Calculated properties

DFT (PBEsol) predicts that Y2MoAl3 in R-3m, #166 has a frequency of the lowest Γ-point optical mode (negative values denote imaginary frequencies) of 131.6 cm-1, a ρ_ph(300 K) in the ab plane of 60.25 micro-ohm cm, a phonon-limited electrical resistivity ρ_c at 300 K of 59.45 micro-ohm cm, an electron-phonon coupling constant λ of 0.505 and an electron mean free path at 300 K of 3.338 nm. hybrid DFT (HSE06) gives Sc2Ti2O7 in C2/m, #12 a theoretical VBM–CBM gap of 5.43 eV. DFT (r2SCAN) gives Zr2FePtBi2 in I-42d, #122 an E_hull of 71 meV/atom, an E_coh per atom of 4.89 eV atom⁻¹, a crystal density of 11.03 g cm⁻³ and an energy of formation including the spin-orbit interaction of -0.454 eV atom⁻¹. r²SCAN+rVV10 predicts that Cs2TlBiCl6 in P21/c, #14 has a mean Bader basin volume V_Bader of Cs of 39.5 Å^3, a mean Bader basin volume V_Bader of Tl of 30.4 Å^3, a mean Bader basin volume V_Bader of Bi of 20.1 Å^3 and a mean Bader basin volume V_Bader of Cl of 35.5 Å^3. r²SCAN+SOC gives a neutral N interstitial defect in MgIn5Se8 in I-4m2, #119 (28-atom supercell) a near-Fermi-level density of states (DOS, window half-width ≈ 0.4 eV) of 0.135 states/eV per atom. DFT (r2SCAN) predicts that Ni9SbAs2 in P4/mmm, #123 has a worst-axis ρ_0λ of 15.1 ×10⁻¹⁶ Ω m² and a degree of transport spin polarisation of 71 %. PET-OMat-S (machine-learned potential) gives HfRhPtAl in I-4m2, #119 a cell volume per atom of 16.0 Å3/atom. DFT (r2SCAN) predicts that TbPdAs in Pnma (remark: 4f moments left out) has a net magnetization of 0.00 μB per atom.